Computed values

| formula | symmetry | system | theory | remark | result |
|---|---|---|---|---|---|
| Sc₂Zr₂Ag | #139 | neutral missing silver atom, 25-atom supercell | MS-B86bl | - | density of states within about 0.4 eV of the Fermi level 1.280 states/eV per atom |
| FeNiPd | #107 | - | r2SCAN | - | log moment slope with log volume 0.48; hydrostatic bulk modulus 186 GPa |
| Ba₂Ca₂BiSbN | #107 | - | r²SCAN+rVV10 | - | states at the Fermi level per eV per atom of its element (Ba 5d) 0.22; states at the Fermi level per eV per atom of its element (Ca 3d) 0.13; states at the Fermi level per eV per atom of its element (Bi 6s) 0.005; states at the Fermi level per eV per atom of its element (Bi 6p) 0.97; states at the Fermi level per eV per atom of its element (Sb 5s) 0.005; states at the Fermi level per eV per atom of its element (Sb 5p) 0.79 |
| MoMnIrGe | F-43m | -2% uniaxial strain along [001] | PBEsol | doubtful | volume 14 Å³ per atom |